Calculated properties

At the DFT-r2SCAN level, a (101) slab of Li2CaGeO4 (space group I-42m) (a half layer of Ca termination above O) shows an empty surface state depth below EC of 0.84 eV and an average surface stress (fxx + fyy)/2 (positive in tension) of -0.5 N/m.
According to DFT-r2SCAN, ordered Sc3Ga0.5Al0.5 (space group P4/mmm) has a Re εr at 633 nm wavelength of -5.8 and an imaginary dielectric function ε2(633 nm) of 17.
At the DFT-r2SCAN level, LaOS (space group Cmce) shows an O quadrupolar coupling magnitude of 0.524 MHz, a maximum oxygen nuclear quadrupole resonance (NQR) frequency of 0.151 MHz, a principal EFG component Vzz at the S site of 25.8 ×10²¹ V/m², an EFG asymmetry parameter η at the S site of 0.02, a S quadrupolar coupling magnitude of 43.2 MHz and a maximum sulfur nuclear quadrupole resonance (NQR) frequency of 21.6 MHz.
According to DFT-r2SCAN, ScCuAl2 (space group Cmcm) has a compression modulus of 105 GPa.